CuPd6Ni5 (Immm, orthorhombic) / r²SCAN / N_3d(EF) of Ni in states/(eV·Ni atom): 1.62 / N_4d(EF) of Pd in states/(eV·Pd atom): 0.63 / N_3d(EF) of Cu in states/(eV·Cu atom): 0.26
PtBa2Ge (Amm2, orthorhombic) / r²SCAN / N_5d(EF) of Ba in states/(eV·Ba atom): 0.41 / N_5d(EF) of Pt in states/(eV·Pt atom): 0.20 / N_4s(EF) of Ge in states/(eV·Ge atom): 0.006 / N_4p(EF) of Ge in states/(eV·Ge atom): 0.40
OsLuB4 (Pbam, orthorhombic) / r²SCAN / N_5d(EF) of Lu in states/(eV·Lu atom): 0.13 / N_4f(EF) of Lu in states/(eV·Lu atom): 0.005 / N_5d(EF) of Os in states/(eV·Os atom): 0.36 / N_2p(EF) of B in states/(eV·B atom): 0.074
GaZn2Au4Sr2 (I4/mmm, tetragonal) / r²SCAN / N_4d(EF) of Sr in states/(eV·Sr atom): 0.47 / N_5d(EF) of Au in states/(eV·Au atom): 0.055 / N_3d(EF) of Zn in states/(eV·Zn atom): 0.007 / N_4s(EF) of Ga in states/(eV·Ga atom): 0.079 / N_4p(EF) of Ga in states/(eV·Ga atom): 0.46
AgPt6Ta (P4/mmm, tetragonal) / r²SCAN / N_5d(EF) of Ta in states/(eV·Ta atom): 0.33 / N_5d(EF) of Pt in states/(eV·Pt atom): 0.79 / N_4d(EF) of Ag in states/(eV·Ag atom): 0.18
AlAg4Y5 (P4/mmm, tetragonal) / r²SCAN / N_4d(EF) of Y in states/(eV·Y atom): 0.71 / N_4d(EF) of Ag in states/(eV·Ag atom): 0.052 / N_3p(EF) of Al in states/(eV·Al atom): 0.30
Ta2Nb2In (C2/m) / r²SCAN / N_5d(EF) of Ta in states/(eV·Ta atom): 0.83 / N_4d(EF) of Nb in states/(eV·Nb atom): 1.04 / N_5s(EF) of In in states/(eV·In atom): 0.038 / N_5p(EF) of In in states/(eV·In atom): 0.27
YPd4Ge12 (Im-3) / r²SCAN / N_4d(EF) of Y in states/(eV·Y atom): 0.48 / N_4d(EF) of Pd in states/(eV·Pd atom): 0.12 / N_4s(EF) of Ge in states/(eV·Ge atom): 0.047 / N_4p(EF) of Ge in states/(eV·Ge atom): 0.59
SnCa2P (Cmcm, orthorhombic) / r²SCAN+rVV10 / N_3d(EF) of Ca in states/(eV·Ca atom): 0.078 / N_5s(EF) of Sn in states/(eV·Sn atom): 0.043 / N_5p(EF) of Sn in states/(eV·Sn atom): 0.48 / N_3p(EF) of P in states/(eV·P atom): 0.18
cubic perovskite RuBaO3 (Pm-3m, cubic) / r²SCAN / N_5d(EF) of Ba in states/(eV·Ba atom): 0.023 / N_4d(EF) of Ru in states/(eV·Ru atom): 0.81 / N_2p(EF) of O in states/(eV·O atom): 0.11
In2YLa (Pmmm, orthorhombic) / r²SCAN / N_5d(EF) of La in states/(eV·La atom): 0.66 / N_4f(EF) of La in states/(eV·La atom): 0.10 / N_4d(EF) of Y in states/(eV·Y atom): 0.72 / N_5s(EF) of In in states/(eV·In atom): 0.043 / N_5p(EF) of In in states/(eV·In atom): 0.26
Rh2ThGe2 (I4/mmm, tetragonal) / r²SCAN / N_6d(EF) of Th in states/(eV·Th atom): 0.75 / N_5f(EF) of Th in states/(eV·Th atom): 0.26 / N_4d(EF) of Rh in states/(eV·Rh atom): 0.76 / N_4s(EF) of Ge in states/(eV·Ge atom): 0.019 / N_4p(EF) of Ge in states/(eV·Ge atom): 0.27
SmRhGe (Pnma) / r²SCAN / N_5d(EF) of Sm in states/(eV·Sm atom): 0.52 / N_4d(EF) of Rh in states/(eV·Rh atom): 0.47 / N_4s(EF) of Ge in states/(eV·Ge atom): 0.031 / N_4p(EF) of Ge in states/(eV·Ge atom): 0.38
Au2GaAl (R3m) / r²SCAN / N_5d(EF) of Au in states/(eV·Au atom): 0.073 / N_4s(EF) of Ga in states/(eV·Ga atom): 0.11 / N_4p(EF) of Ga in states/(eV·Ga atom): 0.39 / N_3p(EF) of Al in states/(eV·Al atom): 0.28
RhY5Te4 (I4/mmm, tetragonal) / r²SCAN+rVV10 / N_4d(EF) of Y in states/(eV·Y atom): 0.71 / N_4d(EF) of Rh in states/(eV·Rh atom): 0.25 / N_5s(EF) of Te in states/(eV·Te atom): 0.005 / N_5p(EF) of Te in states/(eV·Te atom): 0.075
Ti4NbC3N2 (R-3m) / r²SCAN / N_3d(EF) of Ti in states/(eV·Ti atom): 0.45 / N_4d(EF) of Nb in states/(eV·Nb atom): 0.47 / N_2p(EF) of C in states/(eV·C atom): 0.11 / N_2p(EF) of N in states/(eV·N atom): 0.11